We ran PET-OMAD-S (machine-learned potential) on chalcopyrite MgSiN2 and found that its unit cell volume (Z = 4) is 170.3 Å³.
When MnAuF3 [#1] is calculated with r2SCAN+U, the cell volume (75 atoms) is 1064 Å³ and the volume per atom is 14.18 Å³.
When WGe5C6 [#21] is calculated with r2SCAN+SOC, the unit cell volume is 296.9 Å³, the number of formula units Z is 2 and the volume per atom is 12.37 Å³.
We ran GGA-PBEsol on Ba2CoSi [#160] and found that its conventional cell volume (hexagonal axes, Z = 3) is 380.8 Å³.
When NaGaTi2O2 [#187] is calculated with r2SCAN meta-GGA, the volume of the unit cell (6 atoms) is 74.82 Å³.
We ran GGA-PBEsol on Sc2SnS4 [#12] and found that its volume of the unit cell (Z = 2) is 318.8 Å³.
We ran MACE-MPA-0 (machine-learned potential) on CuMo7 [#123] and found that its cell volume V is 123.2 Å³ and its number of formula units Z is 1.
We ran HSE06 hybrid DFT on Zr3MoZn2 [#65] and found that its cell volume is 223.4 Å³ and its number of formula units Z is 2.
When cubic Laves phase LaFe2 is calculated with r2SCAN meta-GGA, the conventional cell volume (24 atoms) is 431.0 Å³ and the volume per atom is 17.96 Å³.
When TaNbP2 [#44] is calculated with GGA-PBEsol, the unit cell volume is 124.1 Å³ and the number of atoms in the cell is 8.
We ran GGA-PBEsol on Sr4MgZn3Ge4 [#15] and found that its unit-cell volume is 1170 Å³ and its number of formula units Z is 4.
When WMo3S8 [#6] is calculated with DFT-LDA, the unit cell volume (12 atoms) is 205.8 Å³.
When Ca4MgTe3S2 [#44] is calculated with SevenNet-l3i5+D3(BJ) (machine-learned potential), the cell volume V is 531.4 Å³, the number of formula units Z is 2 and the volume per atom is 26.57 Å³.
We ran r2SCAN meta-GGA on Y2CoVN4 [#2] and found that its cell volume V (32 atoms) is 394.6 Å³.
We ran DFT-LDA on TiWCAs [P63mc] and found that its unit cell volume is 101.8 Å³ and its number of formula units Z is 2.
We ran r2SCAN meta-GGA on HfZrC2 [#166] and found that its volume of the conventional unit cell (hexagonal axes, 12 atoms) is 153.4 Å³.
When Ti3Co2Zn3 [P-62m] is calculated with r2SCAN meta-GGA, the unit cell volume (Z = 1) is 112.3 Å³.
We ran r2SCAN meta-GGA on Lu2Ru2O7 [#227] and found that its unit cell volume (88 atoms) is 1016 Å³.
We ran GGA-PBEsol on CdNiO2 [#166] and found that its unit cell volume (hexagonal axes) is 129.8 Å³, its number of formula units Z is 3 and its volume per atom is 10.82 Å³.
We ran AM05 on Sn3Ge2 [#44] and found that its conventional cell volume (20 atoms) is 604.4 Å³.
When HfSi5N8 [#82] is calculated with HSE06 hybrid DFT, the cell volume is 290.6 Å³ and the number of atoms in the cell is 28.
We ran rev-vdW-DF2 on AlBN2 [P-6m2] and found that its unit cell volume (12 atoms) is 148.7 Å³.
We ran r2SCAN+rVV10 on Ca2IrNi [R3m] and found that its unit cell volume (hexagonal axes, 12 atoms) is 317.7 Å³ and its volume per atom is 26.48 Å³.
We ran r2SCAN meta-GGA on Hf4ZnTl2C2 [R3m] and found that its unit-cell volume (hexagonal axes, Z = 3) is 486.3 Å³.
When Al2TaNbO8 [#8] is calculated with GGA-PBEsol, the cell volume is 285.3 Å³, the number of atoms in the cell is 24 and the volume per atom is 11.89 Å³.
When Sr2MgS3 [#164] is calculated with r2SCAN meta-GGA, the volume of the unit cell (6 atoms) is 144.1 Å³.
When L1₂-ordered Pd3Ag is calculated with r2SCAN+D3(BJ)-ATM, the cell volume is 61.12 Å³ and the number of atoms in the cell is 4.
When ErTl3 [#221] is calculated with r2SCAN meta-GGA, the unit-cell volume (Z = 1) is 107.4 Å³ and the volume per atom is 26.86 Å³.
When PbTe [#194] is calculated with MACE-MPA-0 (machine-learned potential), the unit-cell volume is 143.1 Å³ and the number of atoms in the cell is 4.
When MnAl4As2P2Se [Imm2] is calculated with HSE06 hybrid DFT, the volume of the unit cell is 448.0 Å³ and the number of atoms in the cell is 20.
When In3Ga9Te2SeS9 [P31m] is calculated with PBE+D3(BJ), the volume of the conventional unit cell is 587.5 Å³, the number of atoms in the cell is 24 and the volume per atom is 24.48 Å³.
When In3As2Sb [P3m1] is calculated with DFT-LDA, the unit-cell volume (Z = 1) is 177.8 Å³ and the volume per atom is 29.63 Å³.